ZrAgZn₂ (space group P4/mmm), neutral Zr-on-Ag antisite defect, 32-atom cell, μi = μi(pure element) | r2SCAN meta-GGA | ΔEf: 0.10 eV
FeAl2B2 (space group P4/mbm), neutral Al vacancy, 40-atom cell, from the pure elements | SevenNet-l3i5 (machine-learned potential) | ΔEf: 1.71 eV
ZrTiInN (space group P6₃mc), neutral vacant N site, N-rich regime | r2SCAN meta-GGA | ΔEf: 4.68 eV
CaYFeNbO₆ (space group P2₁), neutral vacant Nb site, Nb-rich regime | r2SCAN meta-GGA | ΔEf: 4.02 eV
MoCoPt14 (space group P4/mmm), neutral Pt vacancy (site 4 of 5), 32-atom cell, from the pure elements | SevenNet-0 (machine-learned potential) | ΔEf: 1.06 eV
Fe5B2P (space group I4/mcm), neutral B vacancy, B-rich | r2SCAN meta-GGA | ΔEf: 1.10 eV
Sr(SCN)₂ (space group C2/c), neutral vacant N site, N-rich regime | r2SCAN meta-GGA | ΔEf: 3.56 eV
Ru₂Ir₉Ni (space group P4/mmm), neutral vacant Ni site, 48-atom cell, μi = μi(pure element) | PET-OMat-S (machine-learned potential) | ΔEf: 1.66 eV
NbCoGe (space group F-43m), neutral Nb vacancy, 48-atom cell, from the pure elements | r2SCAN meta-GGA | ΔEf: 4.63 eV
La₃N₂S (space group P3̄m1), neutral C at an interstitial site, 24-atom cell, μi = μi(pure element) | DFT (PBEsol) | ΔEf: 1.13 eV
TlIn4I5 (space group R-3m), neutral I vacancy (site 3 of 3), 30-atom cell, from the pure elements | PET-OMat-S (machine-learned potential) | ΔEf: 2.12 eV
Cr₂SiO₄ (space group Fddd), neutral vacant Si site, Si-rich regime | r2SCAN+U | ΔEf: 6.34 eV
Ca₂MgAg₃Al₄ (space group P4̄m2), neutral Al-on-Ag antisite defect (5-fold site), 30-atom cell, μi = μi(pure element) | DFT (PBEsol) | ΔEf: 0.00 eV
Mn₃ZnC (space group Pm3̄m), neutral vacant Mn site, Mn-rich regime | r2SCAN meta-GGA | ΔEf: 1.97 eV
BiSb₃Te₆ (space group R3̄m), neutral vacant Te site, Wyckoff site 18h, x = 0.16, y = 0.84, z = 0.12, tellurium-rich growth | r2SCAN+rVV10 | ΔEf: 1.61 eV
apatite-type Sr₁₀(PO₄)₆S, neutral vacant P site, P-rich regime | r2SCAN meta-GGA | ΔEf: 13.17 eV
Ta₂WMoP₄ (space group P6̄m2), neutral vacant Ta site, 32-atom cell, μi = μi(pure element) | r2SCAN meta-GGA | ΔEf: 3.06 eV
NbRh5Si (space group P4/mmm), neutral N interstitial, 28-atom cell, from the pure elements | PET-OMat-S (machine-learned potential) | ΔEf: 0.37 eV
ThIrSi₃ (space group I4mm), neutral H at an interstitial site, (001) biaxial strain ε = -2% (indexed on the ordered crystal's axes), 25 atoms per cell, elemental reference states | DFT (PBEsol) | ΔEf: 0.79 eV
MgHfZr₆ (space group P4/mmm), neutral Zr-on-Hf antisite defect, 32-atom cell, μi = μi(pure element) | r2SCAN meta-GGA | ΔEf: 0.02 eV
In₆NPAs₄ (space group C2), neutral P-on-As antisite defect (site 2 of 4), 36-atom cell, μi = μi(pure element) | PET-OMAD-S (machine-learned potential) | ΔEf: 0.00 eV
Zr4SnSe5Te5 (space group P3m1), neutral Sn-on-Te antisite (site 4 of 5), 45-atom cell, from the pure elements | HSE06+D3(BJ) (remark: doubtful: it includes the strain energy of another functional's geometry) | ΔEf: 2.98 eV
SrRh₆Sn₃Sb (space group P6̄m2), neutral vacant Rh site, 3k site at (0.21, 0.79, 0.5), Rh-rich conditions | r2SCAN meta-GGA | ΔEf: 0.82 eV
Cd₄SSe₂Te (space group Amm2), neutral vacant Se site, 32-atom cell, μi = μi(pure element) | HSE06 hybrid DFT | ΔEf: 2.70 eV
Hf3ZrN2 (space group P-3m1), neutral N interstitial, 36-atom cell, from the pure elements | r2SCAN+SOC (remark: doubtful: it includes the strain energy of another functional's geometry) | ΔEf: -3.57 eV
Hg₄CdGa₂Te₈ (space group I4̄m2), neutral vacant Hg site, Hg-rich regime | r2SCAN+rVV10 | ΔEf: 1.00 eV
MgHgZn₄S₆ (space group P3m1), neutral Hg-on-Zn antisite defect (site 1 of 4), 36-atom cell, μi = μi(pure element) | AM05 (remark: doubtful: it includes the strain energy of another functional's geometry) | ΔEf: 0.95 eV
HfTa₃N₆ (space group P2₁/m), neutral vacant Ta site (site 3 of 3), 40-atom cell, μi = μi(pure element) | r2SCAN+SOC (remark: doubtful: it includes the strain energy of another functional's geometry) | ΔEf: 6.64 eV
CoGeTe (space group Pbca), neutral vacant Ge site, 24-atom cell, μi = μi(pure element) | optPBE-vdW (remark: doubtful: it includes the strain energy of another functional's geometry) | ΔEf: 2.21 eV
Mg5Zn2In (space group Fmmm), neutral Mg interstitial, 32-atom cell, from the pure elements | TM (remark: doubtful: it includes the strain energy of another functional's geometry) | ΔEf: 0.38 eV
Pt₃Cu₂ (space group P4/m), neutral vacant Cu site, 30-atom cell, Pt-rich growth conditions | TM (remark: doubtful: it includes the strain energy of another functional's geometry) | ΔEf: 1.58 eV
CaLaMnSbO₆ (space group Pc), neutral vacant Mn site, Mn-rich regime | r2SCAN+U | ΔEf: 4.09 eV